Calculated properties

| formula | space group | method | remark | result |
|---|---|---|---|---|
| tetragonal ordered In₀.₅Al₀.₂₅Ga₀.₂₅S | I4̄2m, #121 | SevenNet-l3i5 (machine-learned potential) | - | unit cell volume (16 atoms) 382.1 Å³ |
| orthorhombic ordered NiGe₀.₅Si₀.₅ | Pmc2₁, #26 | PET-OMat-S (machine-learned potential) | - | unit cell volume 103.1 Å³; number of atoms in the cell 8 |
| tetragonal Al₈Ge | I4/mmm, #139 | SCAN+rVV10 | - | volume of the conventional unit cell 292.7 Å³; number of formula units Z 2 |
| tetragonal Cu₈NiTa₁₀F₆₀ | I4/m, #87 | r2SCAN+U | - | cell volume (158 atoms) 3860 Å³; volume per atom 24.43 Å³ |
| Hf2N2O | I4/mmm | MS1 | - | unit cell volume (Z = 2) 171.1 Å³; volume per atom 17.11 Å³ |
| tetragonal TiNbMoAl₅ | P4/mmm, #123 | PET-OMat-S (machine-learned potential) | - | unit cell volume 128.4 Å³; number of atoms in the cell 8 |
| triclinic Pd₁₅WSe₃₂ | P1̄, #2 | r2SCAN | - | cell volume V (Z = 1) 997.9 Å³ |
| Y2MnSbO7 | Imma | r2SCAN | - | unit cell volume (44 atoms) 534.2 Å³ |
| trigonal SrMgZn₂Al₂ | P3̄m1, #164 | r2SCAN | - | volume of the unit cell (6 atoms) 127.8 Å³ |
| monoclinic Ba₂PbBiO₆ | C2/m, #12 | r2SCAN | - | cell volume (20 atoms) 323.6 Å³ |
| tetragonal FrTl₂Cl₃ | I4/mmm, #139 | HSE06 | - | unit cell volume (Z = 2) 467.9 Å³ |
| BaSrHfGeO6 | F-43m | HSE06 | - | unit cell volume (40 atoms) 506.8 Å³ |
| triclinic SiAs₂S₅ | P1̄, #2 | r2SCAN+rVV10 | - | cell volume 1528 Å³; number of formula units Z 8; volume per atom 23.88 Å³ |
| monoclinic Ag₂HgSnTe₂S₂ | C2, #5 | r2SCAN | - | cell volume V (16 atoms) 463.8 Å³ |
| monoclinic nickel trialuminide | C2/m, #12 | HSE06 | doubtful: it relaxed to a cell whose proportions differ from the given one's by over 8% | volume of the unit cell 112.9 Å³; number of formula units Z 2; volume per atom 14.11 Å³ |
| open-framework Si (Si24) | Cmcm | PBEsol | - | volume of the conventional unit cell (24 atoms) 518.0 Å³ |
| TaNi6In | P4/mmm | r2SCAN+rVV10 | - | cell volume 97.05 Å³; number of atoms in the cell 8; volume per atom 12.13 Å³ |
| triclinic LaNpO₄(OH)₂ | P1̄, #2 | r2SCAN | - | unit-cell volume 132.9 Å³; number of atoms in the cell 10; volume per atom 13.29 Å³ |
| rhombohedral Mn₂Al₂HfON₄ | R3̄m, #166 | r2SCAN | - | unit cell volume (hexagonal axes, Z = 3) 335.4 Å³ |
| monoclinic CoNi₂ | C2/m, #12 | PBEsol | - | unit-cell volume 124.4 Å³; number of formula units Z 4 |
| orthorhombic (NO₂)₈Sb₇(AsF₆)F₄₂ | Immm, #71 | optB86b-vdW | - | conventional cell volume (Z = 2) 2178 Å³ |
| rhombohedral Zr₂PdAl₃ | R3̄m, #166 | AM05 | - | unit cell volume (hexagonal axes) 306.6 Å³; number of atoms in the cell 18 |
| rhombohedral NaBiSeTe | R3m, #160 | HSE06 | - | unit cell volume (hexagonal axes) 357.5 Å³; number of atoms in the cell 12; volume per atom 29.79 Å³ |
| Zr3CdC | Cmcm | r2SCAN | - | unit cell volume 380.5 Å³; number of atoms in the cell 20; volume per atom 19.03 Å³ |